r²SCAN shifted to the HSE06 gap gives cesium magnesium manganese hydride (Cs2MgMnH6) in P-3m1, #164 an ordinary refractive index at 589 nm of 1.79 and a refractive index nc at 589 nm of 1.86. r²SCAN gives La3Ir4Ga2 intermetallic in C2/m, #12 an average volume per atom of 21.5 Å^3/atom. r²SCAN gives amorphous Al61Si39 oxynitride with 22% N (remark: a learned potential made the glass) a static dielectric constant of 7.750. r²SCAN predicts that MgPd6Bi intermetallic in P4/mmm, #123 has an ωp of 4.1 eV, a r.m.s. band velocity at the Fermi level of 0.41 ×10⁶ m/s, a sum of the spin-up and spin-down DOS at the Fermi energy of 0.60 per eV per atom, an Eliashberg coupling constant λ of 0.29, a transport e-ph coupling strength (λtr) of 0.30 and a phonon energy at 50% of the integrated transport EPC strength λtr of 10 meV. r²SCAN+rVV10 predicts that cesium cerium telluride (CsCe2Te6) in Amm2, #38 has a spin contribution to the total magnetic moment with SOC of 0.87 μB per formula unit. r²SCAN predicts that Bi2S3O12 in R-3c, #167 has a ΔHf of -1.43 eV per atom. Experiment gives Bi2S3O12 (phase not stated) a formation enthalpy of -2544.3 kJ/mol (298 K). r²SCAN with HSE06 band edges predicts that La_Sr in ZnSrAsF in P4/nmm, #129 (remark: further charges may be stable) has a trap level Et − Ev (+/0) of 1.49 eV and a trap depth Ec − Et (+/0) of 0.01 eV. r²SCAN gives Co6BeSi12 in Cm an average volume per atom of 12.0 Å^3/atom. HSE06 predicts that thallium manganese protactinium sulfide (Tl2MnPa2S6) in C2/m, #12 has a calculated minimum vertical gap between the valence and conduction bands of 1.74 eV. r²SCAN+rVV10 predicts that InGaSb2(100) [P-4m2] [zincblende (110)] on ZnAl2O4(110) [Fd-3m] has an interface separation energy of 0.81 J/m2, a shortest nearest-neighbor distance across the interface of 1.88 Å and an interface dipole (ID) of -0.41 eV. r²SCAN gives Ba2AuGa intermetallic in P21/m, #11 a ΔHf of -0.59 eV per atom. HSE06 with spin–orbit coupling gives electron carriers in silver indium gallium telluride (Ag2InGaTe4) in I-42m, #121 a maximum S²σ/τ at room temperature for abs(S) ≥ 100 μV/K of 1.0 ×10¹⁰ W/(m K² s) and a maximum S²σ/τ at 600 K for abs(S) ≥ 100 μV/K of 12 ×10¹⁰ W/(m K² s). r²SCAN with HSE06 band edges predicts that Ru2Si on top of Si(110), with segregated H (remark: this method failed its lab check) has an n-type barrier height of 0.64 eV and a p-type barrier height of 0.48 eV. r²SCAN gives Ni2RuIr in I-4m2 a mean Ni Bader volume of 9.9 Å3, a mean Ru Bader volume of 13.3 Å3 and a mean Ir Bader volume of 15.6 Å3. r²SCAN gives Tl2AgC2O6 in C2/m, #12 a Vzz(Tl) of -4.80 ×10²¹ V/m², an asymmetry parameter of the electric field gradient at Tl of 0.59, a Vzz(Ag) of 6.27 ×10²¹ V/m², an asymmetry parameter of the electric field gradient at Ag of 0.03, a Vzz(C) of 2.72 ×10²¹ V/m² and an asymmetry parameter of the electric field gradient at C of 0.41. r²SCAN predicts that post-perovskite IrNaO3 has a mean Na Bader volume of 7.7 Å3, a mean Ir Bader volume of 11.7 Å3 and a mean O Bader volume of 12.1 Å3.